| Crystal | Symmetry | System | Functional | Remark | Result |
|---|---|---|---|---|---|
| CuS₄V₂ | No. 227 | S 2p3/2 | HSE06 | - | binding energy relative to the Fermi level 159.97 eV |
| Mg6InSn | P-6m2 | - | MACE-MPA-0 (machine-learned potential) | - | ΔH_f -0.10 eV atom⁻¹ |
| HfMnRhZr | No. 99 | - | r²SCAN | - | wavelength at the reflectance minimum 560 nm; R_min at the reflectivity dip 50 % |
| Ba₂In₂Rh | No. 12 | - | r²SCAN | - | imaginary dielectric function ε_2 (interband only) at 0.5 eV 53; imaginary dielectric function ε_2 (interband only) at 0.75 eV 41; imaginary dielectric function ε_2 (interband only) at 1 eV 25; imaginary dielectric function ε_2 (interband only) at 1.25 eV 21; imaginary dielectric function ε_2 (interband only) at 1.5 eV 19; imaginary dielectric function ε_2 (interband only) at 2 eV 13 |
| Al₂Si₂Sr₃ | No. 71 | - | r2SCAN + spin-orbit coupling | The undoped crystal's own electrons and holes change the coefficient by 10 μV/K or more up to 10²¹ per cm³ at 300 K, up to 10²¹ at 600 K and up to 10²¹ at 900 K, and the second set's often at heavier doping and lower temperature too. Those values, of which some even have their sign reversed, hang on the overlap, and on giving electrons and holes the same relaxation time. r2SCAN can close a real gap. HSE06 gives these bands no gap | intrinsic Seebeck coefficient along the a axis at 300 K -9 μV/K; intrinsic Seebeck coefficient along the a axis at 600 K -18 μV/K; intrinsic Seebeck coefficient along the a axis at 900 K -25 μV/K; intrinsic b-axis thermopower at 600 K 14 μV/K; intrinsic b-axis thermopower at 900 K 16 μV/K |
| Ba₃Ge₂MgO₈ | No. 164 | - | r²SCAN | - | energy above the hull (EAH) 8 meV/atom; atomisation energy per atom 5.41 eV atom⁻¹; ρ 5.61 g/cm³ |
| CuLaSiZn₂ | No. 44 | - | SOGGA | - | mean density of states in a window of roughly ±0.4 eV centred on E_F 0.390 states/eV per atom |
| F₆SrZr | No. 67 | Li-for-Sr substitution (Li_Sr) | r2SCAN with HSE06 band edges | - | unpaired electron number in the q = +1 state 0.00; unpaired electron number in the q = 0 state 1; unpaired electron number in the q = -1 state 0.00 |
| AsCuSc₂ | No. 11 | - | r²SCAN | - | 400–700 nm absorption cross section per volume of a sphere in water in the small-particle limit 15 μm²/μm³; 700–1350 nm absorption cross section per volume of a sphere in water in the small-particle limit 8.7 μm²/μm³ |
| AuMg₂Pt | No. 123 | - | r²SCAN | - | shear modulus 31.0 GPa; Young's modulus of elasticity 84.9 GPa; Poisson ratio (ν) 0.37; ρ 11.1 g/cm³; bulk modulus under hydrostatic loading 110 GPa; universal elastic anisotropy index 6.7 |
| In₄La₅Sr | No. 123 | - | r²SCAN | - | m(Sr) 0.14 μB |
| AgAu₃ (100) | No. 139 | 8.1 Å thick | EAM (force field) | - | surface energy per unit area 1.03 J m⁻² |